When germanium selenide (space group Pm-3m) is calculated with PET-MAD-S 1.6 (machine-learned potential), the cell volume is 42.01 Å³ and the number of formula units Z is 1.